First-principles data

Sr2CuO2F2 (I4/mmm)
functional: r²SCAN+rVV10
maximum local moment m_max: 0.47 μB
saturation magnetisation μ_0M_s: 0.00 T
magnetic energy difference ΔE = E_other − EFM (lowest-energy other order): -33 meV per magnetic atom

rhombohedral PbSe (R-3c, #167)
functional: HSE
theoretical direct band gap: 1.60 eV
observed: PbSe (rocksalt, Fm-3m): smallest direct gap 0.29 eV (300 K, direct)

monoclinic LaBiOS2
functional: r²SCAN
conduction-band density of states effective mass: 0.86 m_0
minimum directional electron effective mass: 0.15 m_0
m*e along the heaviest axis: 11.95 m_0
splitting between the lowest and next conduction bands at the conduction band minimum: 0.15 eV
valence-band DOS effective mass: 0.95 m_0
mh* along the lightest direction: 0.17 m_0

MoB-type WB
functional: r²SCAN
ρ_calc: 15.63 g/cm^3
energy above the convex hull of competing phases: -62 meV per atom
E_coh: 7.46 eV per atom
DOS at EF: 0.28 per eV per atom
observed: density 15.5 g/cm³ (tetragonal), cohesive energy 7.73 eV per atom (tetragonal, atomization energy from thermochemical data at 298 K)

orthorhombic Ir2Si (Pnma, #62), compare: mixture
functional: DFT-LDA
volume V calculated within the local density approximation (LDA): 13.14 Å3/atom
energy of formation ΔEf (DFT-LDA): -0.505 eV per atom

ZnSiN2 (R3m)
functional: PET-OMAD-S (machine-learned potential)
lowest zone-center optical phonon frequency (negative if imaginary): 175.6 1/cm

alpha-NaAlO2 (R-3m)
functional: r²SCAN
theoretical energy band gap: 5.97 eV

(11-20)-oriented rhombohedral CdSnSbBi surface (R3m, #160), d_slab = 7.0 Å
functional: GGA-PBEsol
workfunction: 4.61 eV

AuBO2 (R32)
functional: GGA-PBE
ρ_calc: 2.86 g/cm^3
energy above the convex hull of competing phases: 142 meV per atom
E_coh: 5.24 eV per atom

orthorhombic BaPd2Zn3 (Cmcm, #63)
functional: r²SCAN
ρ_calc: 7.59 g/cm^3
E_coh: 2.97 eV per atom
DOS at EF: 0.50 per eV per atom

hexagonal BaAgP (P6_3/mmc, #194)
functional: BEEF-vdW
E_f: -0.78 eV per atom

orthorhombic Na2CdSe2 (Ibam, #72)
functional: r²SCAN+rVV10
E_f: -1.03 eV per atom

hexagonal BaH(BH4) (P6_3mc, #186)
functional: r²SCAN
cell volume per atom: 10.8 Å3/atom

monoclinic NbVOCl5 (Cc, #9)
functional: GGA-PBE
magnetic moment: 0.38 μB per atom

KTlCr2Se4 (P2/m)
functional: r²SCAN
magnetic moment: 0.75 μB per atom

monoclinic Li3Ag9Au4Te8 (C2, #5)
functional: r²SCAN+rVV10
E_f: -0.27 eV per atom

rhombohedral ArBiCl3 (R3m, #160)
functional: r²SCAN+rVV10
magnetic moment: 0.00 μB per atom

rhombohedral LuSBr (R-3m, #166)
functional: r²SCANh
magnetic moment: 0.00 μB per atom

cubic V3AuN (Pm-3m, #221)
functional: GGA-PBEsol
ρ_calc: 10.02 g/cm^3
DOS at EF: 1.12 per eV per atom

tetragonal Zr2Al (I4/mmm, #139)
functional: GGA-PBEsol
ρ_calc: 5.76 g/cm^3
DOS at EF: 0.84 per eV per atom
observed: Zr2Al (phase not stated): density 5.654 g/cm³ (X-ray density)

HfSSe (P3m1), sheet, 5 layers
functional: GGA-PBE
remark: doubtful: it includes the strain energy of another functional's geometry
cleavage energy: -0.01 J/m²

Ba2PdO3 (Immm)
functional: GGA-PBEsol
bulk elastic modulus: 100 GPa

Al2AsSb (P-4m2), at 1 GPa
functional: GGA-PBEsol
lowest zone-center optical phonon frequency (negative if imaginary): 70.44 1/cm
orientation-averaged phonon thermal conductivity at 300 K: 35.48 W m-1 K-1
κL perpendicular to c at 300 K: 37.41 W m-1 K-1
κph ∥ c at 300 K: 31.64 W m-1 K-1
directionally averaged lattice thermal conductivity at 300 K without isotope scattering: 36.09 W m-1 K-1

BaUO4 (R-3m)
functional: r²SCAN+rVV10
E_f: -3.42 eV per atom
observed: BaUO4 (Pbcm): formation enthalpy -1997.1 kJ/mol

cubic AlTi3CN3 (Pm-3m, #221)
functional: r²SCAN
ρ_calc: 4.95 g/cm^3
E_coh: 6.44 eV per atom
DOS at EF: 0.28 per eV per atom

trigonal TaSi2 (P3_212, #153), Vac_Si^×, supercell of 27 atoms
functional: GGA-PBE
average outward movement of the atoms coordinating the defect site: -0.021 angstrom
maximum change in position of a host atom: 0.112 angstrom

monoclinic FeP4 (P2_1/c, #14)
functional: HSE
theoretical energy band gap: 1.40 eV
observed: FeP4 (monoclinic, P21/c): band gap 0.32 eV (300 K, thermal gap, twice the resistivity activation energy, resistivity vs temperature)

monoclinic PbSn3Se2S2 (Pm, #6)
functional: r²SCAN, averaged at 300 K
direction-averaged hole mass: 0.40 m_0

triclinic CrVBO7 (P1, #1)
functional: r²SCAN+U
ρ_calc: 2.57 g/cm^3
energy above the convex hull of competing phases: 38 meV per atom

monoclinic Ac4BiO4Br (Cm, #8)
functional: r²SCANh
theoretical energy band gap: 2.08 eV

orthorhombic CaSn (Cmcm, #63)
functional: optB88-vdW
remark: doubtful
mean Fermi velocity ⟨vF⟩: 3.950 10⁵ m/s

CaCo4B (P6/mmm)
functional: r²SCAN
E_f: -0.04 eV per atom